Simulation summary

Crystal; Space group; Theory; Remark; Result
TiMnSi4; P2; r2SCAN meta-GGA; -; "unit cell volume 233.1 Å³; number of atoms in the cell 18"
NiCdCs₂F₆; Fm3̄m; HSE06 hybrid DFT; not the ground state; "unit cell volume 656.4 Å³; number of atoms in the cell 40; volume per atom 16.41 Å³"
bismuth-V; -; r2SCAN+rVV10; -; unit cell volume (2 atoms) 61.12 Å³
Ta₂Sr₃O₈; R3̄m; DFT-LDA; -; "cell volume (hexagonal axes) 575.0 Å³; number of formula units Z 3"
SnAl2; Immm; DFT (PBE); -; "volume of the conventional unit cell 124.8 Å³; number of formula units Z 2; volume per atom 20.80 Å³"
VCo3; P63/mmc; revPBE+D3; -; volume of the unit cell (Z = 6) 248.9 Å³
ScFe₂Sr₃O₈; P4/mmm; r2SCAN meta-GGA; -; cell volume (14 atoms) 183.8 Å³
C15 Co₂Nb; Fd3̄m; DFT-LDA; -; cell volume (24 atoms) 286.6 Å³